| Crystal | Symmetry | System | Method | Remark | Result |
|---|---|---|---|---|---|
| disodium triselenide | Pnma | selenium vacancy, 4c site (0.25, 0.25, 0.84), most favorable growth conditions for this defect | r²SCAN with HSE06 band edges | further charges may be stable | charge-state 0 formation energy (E_F at the VB maximum) 0.69 eV |
| BaAsSe3 | P2_1/c | bromine-for-selenium substitution, 4e (0.13, 0.19, 0.95), under optimal growth conditions for forming this defect | r²SCAN+rVV10 with HSE06 band edges | further charges may be stable | charge-state +1 formation energy (E_F at the VB maximum) 0.08 eV; charge-state 0 formation energy (E_F at the VB maximum) 1.26 eV; charge-state -1 formation energy (E_F at the VB maximum) 2.44 eV |
| 3R-molybdenum(IV) selenide | R3m | iron-for-molybdenum substitution, defect formation energy minimized over growth conditions | r²SCAN+rVV10 with HSE06 band edges | - | charge-state +2 formation energy (E_F at the VB maximum) 1.44 eV; charge-state +1 formation energy (E_F at the VB maximum) 1.32 eV; charge-state 0 formation energy (E_F at the VB maximum) 1.65 eV; charge-state -1 formation energy (E_F at the VB maximum) 2.28 eV; charge-state -2 formation energy (E_F at the VB maximum) 3.35 eV; charge-state -3 formation energy (E_F at the VB maximum) 4.60 eV |
| orthorhombic CaGe2O5 | - | interstitial oxygen, defect formation energy minimized over growth conditions | r²SCAN with HSE06 band edges | further charges may be stable | charge-state +1 formation energy (E_F at the VB maximum) 2.02 eV; charge-state 0 formation energy (E_F at the VB maximum) 3.33 eV; charge-state -1 formation energy (E_F at the VB maximum) 6.12 eV; charge-state -2 formation energy (E_F at the VB maximum) 9.25 eV |
| RuAl2 | Fddd | hydrogen in an interstitial position, defect formation energy minimized over growth conditions | r²SCAN with HSE06 band edges | - | charge-state +1 formation energy (E_F at the VB maximum) 1.47 eV; charge-state 0 formation energy (E_F at the VB maximum) 2.04 eV |
| diopside (CaMgSi2O6) | C2/c | interstitial H, in the growth that favours it most | r²SCAN with HSE06 band edges | - | charge-state +1 formation energy (E_F at the VB maximum) -2.03 eV; charge-state 0 formation energy (E_F at the VB maximum) 3.59 eV; charge-state -1 formation energy (E_F at the VB maximum) 7.43 eV |
| RbSmO2 | R-3m | Ba on Rb's site, in the growth that favours it most | r²SCAN with HSE06 band edges | further charges may be stable | charge-state +1 formation energy (E_F at the VB maximum) -2.86 eV |
| Ag2BeGeS4 | I-4 | Ge vacancy, in the growth that favours it most | r²SCAN with HSE06 band edges | further charges may be stable | charge-state -4 formation energy (E_F at the VB maximum) 10.37 eV |
| Sr3Ta6Si4O26 | P-62m | aluminum-for-silicon substitution, defect formation energy minimized over growth conditions | r²SCAN with HSE06 band edges | further charges may be stable | charge-state 0 formation energy (E_F at the VB maximum) 1.77 eV; charge-state -1 formation energy (E_F at the VB maximum) 2.98 eV |
| CaAs2O6 | P-31m | interstitial O, in the growth that favours it most | r²SCAN with HSE06 band edges | further charges may be stable | charge-state +1 formation energy (E_F at the VB maximum) 1.61 eV; charge-state 0 formation energy (E_F at the VB maximum) 3.33 eV; charge-state -1 formation energy (E_F at the VB maximum) 8.28 eV |
| OsSbSe | P21/c | Cl on Se's site, in the growth that favours it most | r²SCAN with HSE06 band edges | - | charge-state +1 formation energy (E_F at the VB maximum) 1.07 eV; charge-state 0 formation energy (E_F at the VB maximum) 2.12 eV; charge-state -1 formation energy (E_F at the VB maximum) 3.35 eV; charge-state -2 formation energy (E_F at the VB maximum) 5.28 eV; charge-state -3 formation energy (E_F at the VB maximum) 7.34 eV |
| Si2(CN2)N2 | Aea2 | cobalt-for-silicon substitution, chemical potentials set by the host's decomposition products | r²SCAN with HSE06 band edges | further charges may be stable | charge-state +1 formation energy (E_F at the VB maximum) 2.24 eV; charge-state 0 formation energy (E_F at the VB maximum) 2.78 eV; charge-state -1 formation energy (E_F at the VB maximum) 4.35 eV; charge-state -2 formation energy (E_F at the VB maximum) 7.57 eV; charge-state -3 formation energy (E_F at the VB maximum) 13.74 eV |
| orthorhombic copper cadmium germanium sulfide | - | germanium vacancy, defect formation energy minimized over growth conditions | r²SCAN with HSE06 band edges | - | charge-state +2 formation energy (E_F at the VB maximum) 2.78 eV; charge-state +1 formation energy (E_F at the VB maximum) 3.01 eV; charge-state -1 formation energy (E_F at the VB maximum) 3.93 eV; charge-state -2 formation energy (E_F at the VB maximum) 5.17 eV; charge-state -3 formation energy (E_F at the VB maximum) 6.97 eV; charge-state -4 formation energy (E_F at the VB maximum) 9.13 eV |
| BeAl2SiN4 | I-42m | aluminum vacancy, defect formation energy minimized over growth conditions | r²SCAN with HSE06 band edges | - | charge-state +3 formation energy (E_F at the VB maximum) 3.23 eV; charge-state +2 formation energy (E_F at the VB maximum) 4.88 eV; charge-state -2 formation energy (E_F at the VB maximum) 12.13 eV; charge-state -3 formation energy (E_F at the VB maximum) 15.84 eV |
| beta-divanadium pentoxide | - | oxygen vacancy, 2e (0.68, 0.25, 0.0), μ_i from equilibrium with the host's decomposition phases | r²SCAN+rVV10 with HSE06 band edges | further charges may be stable | charge-state +2 formation energy (E_F at the VB maximum) -2.79 eV; charge-state +1 formation energy (E_F at the VB maximum) -0.67 eV |
| BaGeTeO6 | P312 | aluminum-for-germanium substitution, defect formation energy minimized over growth conditions | r²SCAN with HSE06 band edges | further charges may be stable | charge-state +1 formation energy (E_F at the VB maximum) 1.35 eV; charge-state 0 formation energy (E_F at the VB maximum) 1.08 eV; charge-state -1 formation energy (E_F at the VB maximum) 3.00 eV |
| CuAu-ordered Ga2SbAs | - | arsenic vacancy, defect formation energy minimized over growth conditions | r²SCAN+rVV10 with HSE06 band edges | - | charge-state +3 formation energy (E_F at the VB maximum) 2.98 eV; charge-state +2 formation energy (E_F at the VB maximum) 2.85 eV; charge-state +1 formation energy (E_F at the VB maximum) 2.29 eV; charge-state 0 formation energy (E_F at the VB maximum) 2.67 eV; charge-state -2 formation energy (E_F at the VB maximum) 3.06 eV; charge-state -3 formation energy (E_F at the VB maximum) 3.65 eV |
| cubic scandium sesquioxide | Ia-3 | carbon-for-oxygen substitution, defect formation energy minimized over growth conditions | r²SCAN with HSE06 band edges | - | charge-state +4 formation energy (E_F at the VB maximum) -6.90 eV; charge-state +3 formation energy (E_F at the VB maximum) -4.45 eV; charge-state +2 formation energy (E_F at the VB maximum) -1.93 eV; charge-state +1 formation energy (E_F at the VB maximum) 0.94 eV; charge-state -1 formation energy (E_F at the VB maximum) 7.15 eV; charge-state -2 formation energy (E_F at the VB maximum) 10.96 eV |
| 4H-zinc monosulfide | - | lithium-for-zinc substitution, growth environment in which the defect forms most readily, lattice site 2b (1/3, 2/3, 0.25) | r²SCAN with HSE06 band edges | further charges may be stable | charge-state +1 formation energy (E_F at the VB maximum) 1.45 eV; charge-state -1 formation energy (E_F at the VB maximum) 1.53 eV |
| Se2S | C2 | F on S's site, in the growth that favours it most | r²SCAN+rVV10 with HSE06 band edges | - | charge-state +1 formation energy (E_F at the VB maximum) 0.65 eV; charge-state 0 formation energy (E_F at the VB maximum) 1.03 eV; charge-state -1 formation energy (E_F at the VB maximum) 2.12 eV |
| Zn2TeSe | P3m1 | interstitial selenium, defect formation energy minimized over growth conditions | r²SCAN+rVV10 with HSE06 band edges | further charges may be stable | charge-state 0 formation energy (E_F at the VB maximum) 2.33 eV; charge-state -2 formation energy (E_F at the VB maximum) 5.04 eV |
| Mg3Si6P8 | P4332 | Se on P's site, site 24e at 0.11 0.14 0.38, in the growth that favours it most | r²SCAN with HSE06 band edges | - | charge-state +1 formation energy (E_F at the VB maximum) -0.41 eV; charge-state 0 formation energy (E_F at the VB maximum) 1.85 eV; charge-state -1 formation energy (E_F at the VB maximum) 3.78 eV |
| Cd3BeS4 | P-43m | sulfur vacancy, defect formation energy minimized over growth conditions | r²SCAN with HSE06 band edges | - | charge-state +2 formation energy (E_F at the VB maximum) -1.50 eV; charge-state +1 formation energy (E_F at the VB maximum) 0.04 eV; charge-state 0 formation energy (E_F at the VB maximum) 0.73 eV; charge-state -1 formation energy (E_F at the VB maximum) 4.17 eV; charge-state -2 formation energy (E_F at the VB maximum) 7.20 eV |
| LiBeN | P21/c | Co on Li's site, in the growth that favours it most | r²SCAN with HSE06 band edges | - | charge-state +3 formation energy (E_F at the VB maximum) 0.02 eV; charge-state +2 formation energy (E_F at the VB maximum) -0.68 eV; charge-state +1 formation energy (E_F at the VB maximum) -0.20 eV; charge-state 0 formation energy (E_F at the VB maximum) 1.89 eV; charge-state -1 formation energy (E_F at the VB maximum) 5.58 eV; charge-state -2 formation energy (E_F at the VB maximum) 10.04 eV |
| Mg2Pt3O8 | C2/m | chlorine-for-oxygen substitution, 4i site at (0.4, 0, 0.63), in equilibrium with the host's decomposition products | r²SCAN with HSE06 band edges | further charges may be stable | charge-state +1 formation energy (E_F at the VB maximum) 1.33 eV; charge-state 0 formation energy (E_F at the VB maximum) 3.32 eV |
| Ca2P2S6 | P2_1/c | nitrogen-for-sulfur substitution, 4e (0.08, 0.19, 0.93), under optimal growth conditions for forming this defect | r²SCAN with HSE06 band edges | - | charge-state +1 formation energy (E_F at the VB maximum) 1.80 eV; charge-state 0 formation energy (E_F at the VB maximum) 2.58 eV; charge-state -1 formation energy (E_F at the VB maximum) 3.72 eV |
| yttrium aluminium monoclinic (Y4Al2O9) | - | aluminum vacancy, 4e (0.22, 0.18, 0.63), under optimal growth conditions for forming this defect | r²SCAN with HSE06 band edges | further charges may be stable | charge-state +3 formation energy (E_F at the VB maximum) 0.22 eV; charge-state +2 formation energy (E_F at the VB maximum) 1.37 eV; charge-state +1 formation energy (E_F at the VB maximum) 2.73 eV; charge-state 0 formation energy (E_F at the VB maximum) 4.70 eV; charge-state -1 formation energy (E_F at the VB maximum) 7.19 eV; charge-state -2 formation energy (E_F at the VB maximum) 9.66 eV |
| rubidium chloroplatinate | Fm-3m | potassium-for-rubidium substitution, defect formation energy minimized over growth conditions | r²SCAN+rVV10 with HSE06 band edges | - | charge-state 0 formation energy (E_F at the VB maximum) 0.13 eV |
| RbZn2(HPO4)(PO4) | P-1 | C on O's site, site 2i at 0.43 0.7 0.55, in the growth that favours it most | r²SCAN with HSE06 band edges | - | charge-state +1 formation energy (E_F at the VB maximum) 2.04 eV; charge-state 0 formation energy (E_F at the VB maximum) 5.26 eV; charge-state -1 formation energy (E_F at the VB maximum) 9.03 eV; charge-state -2 formation energy (E_F at the VB maximum) 13.79 eV |
| Mg4CdS5 | I-4m2 | cadmium-on-sulfur antisite defect, Wyckoff position 4f (0, 0.5, 0.05), growth conditions most favorable for the defect | r²SCAN with HSE06 band edges | - | charge-state -2 formation energy (E_F at the VB maximum) 11.29 eV |
| Bi2O2(SO4) | C2/c | chlorine-for-oxygen substitution, Wyckoff position 8f (0.25, 0.47, 0.62), at the chemical potential limit most favorable to the defect | r²SCAN with HSE06 band edges | - | charge-state +1 formation energy (E_F at the VB maximum) -0.51 eV; charge-state 0 formation energy (E_F at the VB maximum) 2.81 eV; charge-state -1 formation energy (E_F at the VB maximum) 6.37 eV |
| Li4TaNb3O12 | R3 | lithium-on-tantalum antisite defect, defect formation energy minimized over growth conditions | r²SCAN with HSE06 band edges | - | charge-state -4 formation energy (E_F at the VB maximum) 13.20 eV |